DFT results

compound  space group  method  √⟨v_F²⟩ [10⁵ m/s]  Drude plasma frequency for E ∥ a [eV]  plasma frequency along the b axis [eV]  plasma frequency ω<sub>p</sub> along c [eV]
Hg<sub>3</sub>Ag  Pm-3m  r2SCAN meta-GGA  11.80  7.55  7.55  7.55